{"compound": "Ti5Ir3", "space_group": "P4/mmm", "method": "PBEsol", "cell volume V (8 atoms) [Å³]": 118.6}
{"compound": "KCa2InCl6", "space_group": "R3", "method": "LDA", "cell volume V (hexagonal axes) [Å³]": 822.4, "number of formula units Z": 3}